{"formula": "(111) diamond surface with 2/3 ML F and 1/3 ML H coverage at a strain of −1.7%", "xc": "DFT (PBEsol)", "grafting energy [eV per site]": 0.705}
{"formula": "⅓ H + ⅓ OLi + ⅓ SH on the Si face of 3C-SiC(111) at −3% strain", "xc": "DFT (PBEsol)", "grafting energy [eV per site]": -0.857}